DFT results

| Crystal | Space group | Method | Result |
|---|---|---|---|
| ordered Sr0.5Ca0.5SnO3 | Pmc21 | r²SCAN | rms displacement along one axis at 298 K (Sr) 0.077 Å; rms displacement along one axis at 298 K (Ca) 0.087 Å; rms displacement along one axis at 298 K (Sn) 0.053 Å; rms displacement along one axis at 298 K (O) 0.084 Å |
| fingerite (Cu11V6O26) | - | r²SCAN | rms displacement along one axis at 298 K (Cu) 0.092 Å; rms displacement along one axis at 298 K (V) 0.072 Å; rms displacement along one axis at 298 K (O) 0.093 Å |
| ordered Cd0.25Zn0.75Se | P-43m | r²SCAN | rms displacement along one axis at 298 K (Cd) 0.125 Å; rms displacement along one axis at 298 K (Zn) 0.119 Å; rms displacement along one axis at 298 K (Se) 0.104 Å |
| CaMn2PN | Cmcm | r²SCAN | rms displacement along one axis at 298 K (Ca) 0.080 Å; rms displacement along one axis at 298 K (Mn) 0.072 Å; rms displacement along one axis at 298 K (P) 0.074 Å; rms displacement along one axis at 298 K (N) 0.080 Å |
| Ba2GeSe2S2 | P21/m | r2SCAN+rVV10 | rms displacement along one axis at 298 K (Ba) 0.117 Å; rms displacement along one axis at 298 K (Ge) 0.104 Å; rms displacement along one axis at 298 K (Se) 0.128 Å; rms displacement along one axis at 298 K (S) 0.114 Å |
| Rb2NaCo(CN)6 | P21/c | r²SCAN | rms displacement along one axis at 298 K (Rb) 0.187 Å; rms displacement along one axis at 298 K (Na) 0.147 Å; rms displacement along one axis at 298 K (Co) 0.127 Å; rms displacement along one axis at 298 K (C) 0.147 Å; rms displacement along one axis at 298 K (N) 0.188 Å |
| BeP2 | C2/c | r²SCAN | rms displacement along one axis at 298 K (Be) 0.081 Å; rms displacement along one axis at 298 K (P) 0.070 Å |
| CoNi8 | I4/mmm | r²SCAN | rms displacement along one axis at 298 K (Co) 0.063 Å; rms displacement along one axis at 298 K (Ni) 0.063 Å |
| Ti4TaN4 | I4/m | r²SCAN | rms displacement along one axis at 298 K (Ti) 0.056 Å; rms displacement along one axis at 298 K (Ta) 0.051 Å; rms displacement along one axis at 298 K (N) 0.058 Å |
| B2 TiCo | Pm-3m | r²SCAN | rms displacement along one axis at 298 K (Ti) 0.065 Å; rms displacement along one axis at 298 K (Co) 0.070 Å |
| CaAu5 | F-43m | r²SCAN | rms displacement along one axis at 298 K (Ca) 0.118 Å; rms displacement along one axis at 298 K (Au) 0.143 Å |
| AcBrClF | R3m | r2SCAN+rVV10 | rms displacement along one axis at 298 K (Ac) 0.122 Å; rms displacement along one axis at 298 K (Br) 0.144 Å; rms displacement along one axis at 298 K (Cl) 0.141 Å; rms displacement along one axis at 298 K (F) 0.143 Å |